Co2Ni2HfZrSi4 (C222) | MACE-MPA-0 (machine-learned potential) | conventional cell volume: 271.9 Å³ | number of atoms in the cell: 20
TeSe7O18 (R3) | rVV10 | cell volume V (hexagonal axes, Z = 3): 1049 Å³ | volume per atom: 13.45 Å³
1T-NbTe2 (P-3m1) | vdW-DF-C09 | unit cell volume (Z = 1): 78.98 Å³
Mn2FePtNi8 (Cm) | PET-OMat-S (machine-learned potential) | unit cell volume: 280.4 Å³ | number of formula units Z: 2 | volume per atom: 11.68 Å³
HfSe2 (Pa-3) | PBE+D3(BJ) | cell volume V (Z = 4): 279.8 Å³
NiS (Fm-3m) | PBEsol | unit-cell volume: 100.9 Å³ | number of atoms in the cell: 8
Y7HfPd8Bi8 (F-43m) | r²SCAN | conventional cell volume (Z = 4): 2365 Å³ | volume per atom: 24.64 Å³
Cu3Ag3Sn2Sb2 (Pm) | r²SCAN+SOC | unit cell volume (Z = 1): 195.3 Å³